First-principles data

r2SCAN+rVV10 gives tetragonal Ta4OsSb4 in I4/m a volume of 21.3 Å³ per atom. r2SCAN+U predicts that monoclinic Rb3La2PuO6 in C2/m has a volume of 19.4 Å³ per atom. DFT-r2SCAN gives cubic Nb6FeIr in Pm-3 a volume of 16.9 Å³ per atom. DFT-PBEsol gives monoclinic Cs2NaGaI4 in P2/m a volume of 43.2 Å³ per atom.